Calculated properties

Crystal & Symmetry & Theory & Remark & Result \\
\hline
Pb2TiHfO6 & P4/mmm & SevenNet-l3i5+D3(BJ) (machine-learned potential) & - & volume of the unit cell 132.7 Å³; number of atoms in the cell 10 \\
Ba$_{2}$Cl$_{3}$F & Pmc2$_{1}$, orthorhombic & PBE+D3(BJ) & - & volume of the unit cell (Z = 2) 321.1 Å³ \\
Ho$_{2}$Be$_{2}$GeO$_{7}$ melilite & - & r2SCAN+rVV10 & - & volume of the unit cell 255.6 Å³; number of atoms in the cell 24 \\
Li(H$_{2}$SeO$_{3}$)(HSeO$_{3}$) & Pc, monoclinic & RPBE & it relaxed far from the starting structure & volume of the unit cell (24 atoms) 435.8 Å³ \\
BaGe$_{2}$P$_{2}$ & P4$_{2}$mc, tetragonal & DFT-r2SCAN & - & volume of the unit cell 501.0 Å³; number of formula units Z 4 \\
SrMgZn2 & R-3m & MACE-MPA-0 (machine-learned potential) & - & volume of the unit cell (hexagonal axes) 312.2 Å³; number of atoms in the cell 12 \\
Ba2LaBiO6 & C2/m & DFT-PBE & - & volume of the unit cell 348.6 Å³; number of formula units Z 2; volume per atom 17.43 Å³ \\
YAl2 & Fd-3m & PBE+U & - & volume of the unit cell (24 atoms) 488.1 Å³ \\